Computed values

LaRh2Si2P [I4/mmm, no. 139] / hybrid DFT (HSE06) / volume per atom 19 Å3/atom
ordered Pd2In0.5Ga0.5Al2 [C2/m, no. 12], pressure: 3 GPa / DFT (r2SCAN) (remark: without LO-TO splitting) / highest optical phonon frequency at Γ 347 cm^-1
Si2HCl5 [P21/c, no. 14] / HSE06+D3 / volume per atom 29 Å3/atom
ordered CuGaTe0.5Se1.5 [C2, no. 5] / DFT (r2SCAN) / hole effective mass at 31° from the c* axis 0.42 m0 / effective mass of holes in the b direction 0.64 m0 / hole band mass in a direction inclined at 31° to [100] 0.89 m0